Computed values

At the r2SCAN+rVV10 with HSE06 band edges level, Mn_La in SrLaSbTe (R3m) (at the chemical potential limit most favorable to the defect) (remark: further charges may be stable) shows a defect formation enthalpy with the Fermi energy at midgap of 1.35 eV.

At the r2SCAN with HSE06 band edges level, Si_Ga in ordered In0.125Ga0.875As (F-43m) (24g position, fractional coordinates 0.0, 0.25, 0.25, growth environment where the defect forms most readily) (remark: further charges may be stable) shows a defect formation enthalpy with the Fermi energy at midgap of 0.25 eV.

At the r2SCAN with HSE06 band edges level, F_N in sinoite (Si2ON2) (at the chemical potential limit most favorable to the defect) shows a defect formation enthalpy with the Fermi energy at midgap of 3.83 eV.

At the r2SCAN with HSE06 band edges level, Ge_B in α-LaB3O6 (8f site at (0.23, 0.43, 0.08), most favorable growth conditions for the defect) shows a defect formation enthalpy with the Fermi energy at midgap of 1.44 eV.

According to r2SCAN+rVV10 with HSE06 band edges, La on Ca's site in CaGa2Se4 (I422) (in the growth that favours it most) (remark: further charges may be stable) has a defect formation enthalpy with the Fermi energy at midgap of -0.03 eV.

At the r2SCAN with HSE06 band edges level, Vac_N in orthorhombic MgGeN2 (Wyckoff 4a (0.1, 0.14, 0.41), at the chemical potential limit that most favors the defect) shows a defect formation enthalpy with the Fermi energy at midgap of 1.71 eV.

At the r2SCAN with HSE06 band edges level, Ce_Li in Li3BS3 (Pnma) (Wyckoff 8d, x = 0.17, y = 0.51, z = 0.6, optimal growth conditions for forming this defect) shows a defect formation enthalpy with the Fermi energy at midgap of 2.65 eV.

According to r2SCAN with HSE06 band edges, Sn_Bi in Ba2Bi2O5 (barium bismuth oxide) (P21/c) (at the chemical potential limit most favorable to the defect) has a defect formation enthalpy with the Fermi energy at midgap of 1.08 eV.

At the r2SCAN with HSE06 band edges level, Vac_Sr in Ruddlesden-Popper Sr2HfO4 (I4/mmm) (at the chemical potential limit most favorable to the defect) (remark: further charges may be stable; The perfect crystal gains by a distortion that a defect or a carrier set off in another calculation, so it is probably unstable at 0 K, and these numbers are for the undistorted form) shows a defect formation enthalpy with the Fermi energy at midgap of -0.08 eV.

At the r2SCAN with HSE06 band edges level, F_Se in Cu2HgGeSe2S2 (C2) (at the chemical potential limit most favorable to the defect) shows a defect formation enthalpy with the Fermi energy at midgap of 0.84 eV.

At the r2SCAN+rVV10 with HSE06 band edges level, N on Se's site in antifluorite Na2Se (Fm-3m) (in the growth that favours it most) shows a defect formation enthalpy with the Fermi energy at midgap of 2.56 eV.

At the r2SCAN with HSE06 band edges level, interstitial O in BaZr(BO3)2 (R-3) (in the growth that favours it most) (remark: further charges may be stable) shows a defect formation enthalpy with the Fermi energy at midgap of 0.74 eV.

At the r2SCAN with HSE06 band edges level, Ho_Ga in ordered Ga0.25Al0.75N (Cm) (at the chemical potential limit most favorable to the defect) shows a defect formation enthalpy with the Fermi energy at midgap of 2.01 eV.

At the r2SCAN+rVV10 with HSE06 band edges level, Pm_Cd in MgCd2Te3 (magnesium cadmium telluride) (Cc) (Wyckoff 4a (0.0, 0.25, 0.5), at the chemical potential limit that most favors the defect) shows a defect formation enthalpy with the Fermi energy at midgap of 1.18 eV.

At the r2SCAN with HSE06 band edges level, H_i in AgCu2SbS4 (I-42m) (at the chemical potential limit most favorable to the defect) (remark: further charges may be stable) shows a defect formation enthalpy with the Fermi energy at midgap of 1.18 eV.

At the r2SCAN with HSE06 band edges level, Al_Ga in ordered Ga0.125Al0.875N (Cm) (at the chemical potential limit most favorable to the defect) shows a defect formation enthalpy with the Fermi energy at midgap of -0.10 eV.

According to r2SCAN with HSE06 band edges, Mn_Si in alpha-Si3N4 (growth environment most conducive to this defect, lattice site 6c (0.08, 0.51, 0)) (remark: further charges may be stable) has a defect formation enthalpy with the Fermi energy at midgap of 1.84 eV.

According to r2SCAN+rVV10 with HSE06 band edges, Te vacancy in CuIn3P2Te2 (P-4m2) (in the growth that favours it most) has a defect formation enthalpy with the Fermi energy at midgap of 1.45 eV.

At the r2SCAN with HSE06 band edges level, interstitial H in La3YO6 (R-3) (in the growth that favours it most) shows a defect formation enthalpy with the Fermi energy at midgap of 0.81 eV.

According to r2SCAN+rVV10 with HSE06 band edges, interstitial O in Te2SeO7 (Pmn21) (in equilibrium with the phases into which the crystal would decompose) (remark: further charges may be stable) has a defect formation enthalpy with the Fermi energy at midgap of 0.94 eV.

At the r2SCAN with HSE06 band edges level, O_i in Ba8Al10O5(BO3)12 (P-1) (at the chemical potential limit most favorable to the defect) shows a defect formation enthalpy with the Fermi energy at midgap of 1.85 eV.

At the r2SCAN with HSE06 band edges level, Vac_N in Y3ONS2 (C2/m) (at the chemical potential limit most favorable to the defect) (remark: further charges may be stable) shows a defect formation enthalpy with the Fermi energy at midgap of 0.00 eV.

According to r2SCAN+rVV10 with HSE06 band edges, Cl on As's site in zinc-blende InAs (F-43m) (in the growth that favours it most) has a defect formation enthalpy with the Fermi energy at midgap of 0.54 eV.

According to r2SCAN with HSE06 band edges, H_i in Sr6Sc2Al4O15 (strontium scandium aluminum oxide) (C2) (at the chemical potential limit most favorable to the defect) has a defect formation enthalpy with the Fermi energy at midgap of 0.80 eV.

According to r2SCAN with HSE06 band edges, Fe_Ge in α-Ge (at the chemical potential limit most favorable to the defect) (remark: further charges may be stable) has a defect formation enthalpy with the Fermi energy at midgap of 1.95 eV.

At the r2SCAN with HSE06 band edges level, Li on Nd's site in LiTlNd2Mo4O16 (C2/c) (in the growth that favours it most) (remark: further charges may be stable) shows a defect formation enthalpy with the Fermi energy at midgap of 0.61 eV.

According to r2SCAN+rVV10 with HSE06 band edges, Vac_N in C14H14N12O6Zn (P-1) (2i site at (0.0, 0.1, 0.24), in equilibrium with the host's decomposition products) (remark: further charges may be stable) has a defect formation enthalpy with the Fermi energy at midgap of 1.36 eV.

According to r2SCAN with HSE06 band edges, Pt on Ca's site in Ca2PtSnO6 (P21/c) (in the growth that favours it most) (remark: further charges may be stable) has a defect formation enthalpy with the Fermi energy at midgap of 2.59 eV.

According to r2SCAN+rVV10 with HSE06 band edges, Nb_W in WMoTe2Se2 (P-6m2) (at the chemical potential limit most favorable to the defect) has a defect formation enthalpy with the Fermi energy at midgap of -0.54 eV.

According to r2SCAN with HSE06 band edges, Al_Zn in Zn2GeSiP4 (I-4) (Wyckoff 2a (0, 0, 0), at the chemical potential limit that most favors the defect) has a defect formation enthalpy with the Fermi energy at midgap of 0.17 eV.

At the r2SCAN+rVV10 with HSE06 band edges level, Vac_Ba in Ba3TiS5 (barium titanium sulfide) (I4/mcm) (Wyckoff site 8h, x = 0.16, y = 0.66, z = 0, growth conditions giving the lowest defect formation energy) (remark: further charges may be stable) shows a defect formation enthalpy with the Fermi energy at midgap of 0.85 eV.

At the r2SCAN with HSE06 band edges level, Vac_S in Cu2SiSeS2 (Imm2) (at the chemical potential limit most favorable to the defect) shows a defect formation enthalpy with the Fermi energy at midgap of 1.61 eV.